Nb8Mn (#139)
functional: DFT (r2SCAN)
volume: 17.5 Å³ per atom

Ag2RhIn (#123)
functional: DFT (r2SCAN)
interband ε2 (0.5 eV): 49
interband ε2 (0.75 eV): 47
interband ε2 (1 eV): 37
interband ε2 (1.25 eV): 25
interband ε2 (1.5 eV): 20
interband ε2 (2 eV): 14